compound & space group & system & theory & result \\
\hline
Lu3TaO7 & C222_1 & valence-band holes & HSE06 with spin–orbit coupling & thermopower S with 1e+18 carriers/cm³ at 300 K 572 μV K⁻¹; thermopower S with 1e+19 carriers/cm³ at 300 K 374 μV K⁻¹; thermopower S with 1e+20 carriers/cm³ at 300 K 189 μV K⁻¹; thermopower S with 1e+21 carriers/cm³ at 300 K 84 μV K⁻¹ \\
La5Ru19P12 & P-62m & - & r²SCAN & La 5d PDOS per atom integrated over occupied states 2.2; La 5d-band center vs. EF (occupied states) -2.87 eV; La 4f PDOS per atom integrated over occupied states 0.2; La 4f-band center vs. EF (occupied states) -1.84 eV; Ru 4d PDOS per atom integrated over occupied states 7.4; Ru 4d-band center vs. EF (occupied states) -2.51 eV \\